Simulation summary

Within DFT (r2SCAN), triclinic Ni2Rh5Ir2 (P-1, no. 2) is found to have a main component Vzz of the EFG tensor at Ni of -0.97 ×10²¹ V/m², an EFG asymmetry parameter η at the Ni site of 0.28, a Ni quadrupolar coupling magnitude of 3.80 MHz and a position of the highest-frequency peak in the nickel NQR spectrum of 1.93 MHz.
tetragonal Cu8SnS8 (P-4m2, no. 115) was studied in DFT (r2SCAN), where its main component Vzz of the EFG tensor at Sn equals -0.38 ×10²¹ V/m² and its EFG asymmetry parameter η at the Sn site equals 0.00.
Within DFT (r2SCAN), BaMg2IrGa (P4/mmm) is found to have a main component Vzz of the EFG tensor at Ba of -0.65 ×10²¹ V/m², an EFG asymmetry parameter η at the Ba site of 0.00, a Ba quadrupolar coupling magnitude of 3.69 MHz, a position of the highest-frequency peak in the barium NQR spectrum of 1.84 MHz, a main component Vzz of the EFG tensor at Mg of -4.91 ×10²¹ V/m² and an EFG asymmetry parameter η at the Mg site of 0.27.
Within r²SCAN+rVV10, Hf3Te2 (I4/mmm) is found to have a main component Vzz of the EFG tensor at Te of 8.84 ×10²¹ V/m² and an EFG asymmetry parameter η at the Te site of 0.00.
orthorhombic Ba2HgF8 (Immm, no. 71) was studied in DFT (r2SCAN), where its main component Vzz of the EFG tensor at Ba equals -1.85 ×10²¹ V/m², its Ba quadrupolar coupling magnitude equals 10.6 MHz and its position of the highest-frequency peak in the barium NQR spectrum equals 5.32 MHz.
Within DFT (r2SCAN), orthorhombic V2CoPd6 (Fmmm, no. 69) is found to have a main component Vzz of the EFG tensor at V of -1.24 ×10²¹ V/m², an EFG asymmetry parameter η at the V site of 0.22, a V quadrupolar coupling magnitude of 1.56 MHz, a position of the highest-frequency peak in the vanadium NQR spectrum of 0.332 MHz, a main component Vzz of the EFG tensor at Co of -2.84 ×10²¹ V/m² and an EFG asymmetry parameter η at the Co site of 0.00.
Within DFT (r2SCAN), tetragonal TlBi2O4Cl (P4/mmm, no. 123) is found to have a main component Vzz of the EFG tensor at Cl of 0.60 ×10²¹ V/m², an EFG asymmetry parameter η at the Cl site of 0.00, a Cl quadrupolar coupling magnitude of 1.19 MHz, a position of the highest-frequency peak in the chlorine NQR spectrum of 0.596 MHz, a main component Vzz of the EFG tensor at O of -3.44 ×10²¹ V/m² and an EFG asymmetry parameter η at the O site of 0.77.
Within DFT (r2SCAN), monoclinic Ca3Ag2Au4 (C2/m, no. 12) is found to have a main component Vzz of the EFG tensor at Ag of 6.20 ×10²¹ V/m² and an EFG asymmetry parameter η at the Ag site of 0.05.
tetragonal LaMnRuSi2 (I-4m2, no. 119) was studied in DFT (r2SCAN), where its main component Vzz of the EFG tensor at Si equals 2.92 ×10²¹ V/m² and its EFG asymmetry parameter η at the Si site equals 0.09.
YScRh2Ga4 (Amm2) was studied in DFT (r2SCAN), where its main component Vzz of the EFG tensor at Y equals -5.66 ×10²¹ V/m², its EFG asymmetry parameter η at the Y site equals 0.82, its main component Vzz of the EFG tensor at Sc equals -2.78 ×10²¹ V/m², its EFG asymmetry parameter η at the Sc site equals 0.76, its Sc quadrupolar coupling magnitude equals 14.8 MHz and its position of the highest-frequency peak in the scandium NQR spectrum equals 2.97 MHz.
monoclinic NaYSiS4 (P2_1, no. 4) was studied in DFT (r2SCAN), where its main component Vzz of the EFG tensor at Na equals 0.23 ×10²¹ V/m², its EFG asymmetry parameter η at the Na site equals 0.25, its Na quadrupolar coupling magnitude equals 0.588 MHz, its position of the highest-frequency peak in the sodium NQR spectrum equals 0.297 MHz, its main component Vzz of the EFG tensor at Y equals -3.89 ×10²¹ V/m² and its EFG asymmetry parameter η at the Y site equals 0.88.
rhombohedral lithium hexafluoroaurate (LiAuF6) (R-3, no. 148) was studied in DFT (r2SCAN), where its main component Vzz of the EFG tensor at Li equals -0.025 ×10²¹ V/m², its EFG asymmetry parameter η at the Li site equals 0.00, its Li quadrupolar coupling magnitude equals 0.024 MHz, its position of the highest-frequency peak in the lithium NQR spectrum equals 0.012 MHz, its main component Vzz of the EFG tensor at F equals 29.3 ×10²¹ V/m² and its EFG asymmetry parameter η at the F site equals 0.06.
Within r²SCAN+rVV10, Cs2CeAg2S4 (C2/m) is found to have a main component Vzz of the EFG tensor at Cs of -7.92 ×10²¹ V/m², an EFG asymmetry parameter η at the Cs site of 0.14, a Cs quadrupolar coupling magnitude of 0.656 MHz, a position of the highest-frequency peak in the cesium NQR spectrum of 0.140 MHz, a main component Vzz of the EFG tensor at Ag of 1.72 ×10²¹ V/m² and an EFG asymmetry parameter η at the Ag site of 0.96.
NaSr3Y(PO4)3F (P-3) was studied in DFT (r2SCAN), where its main component Vzz of the EFG tensor at F equals -0.64 ×10²¹ V/m² and its EFG asymmetry parameter η at the F site equals 0.00.
Within DFT (r2SCAN), orthorhombic Gd3Ni2Hg2 (Cmmm, no. 65) is found to have a main component Vzz of the EFG tensor at Ni of 4.27 ×10²¹ V/m², an EFG asymmetry parameter η at the Ni site of 0.44, a Ni quadrupolar coupling magnitude of 16.7 MHz and a position of the highest-frequency peak in the nickel NQR spectrum of 8.63 MHz.
Within DFT (r2SCAN), rhombohedral Sc4S (R-3m, no. 166) is found to have a main component Vzz of the EFG tensor at S of 1.36 ×10²¹ V/m², an EFG asymmetry parameter η at the S site of 0.00, a S quadrupolar coupling magnitude of 2.29 MHz and a position of the highest-frequency peak in the sulfur NQR spectrum of 1.14 MHz.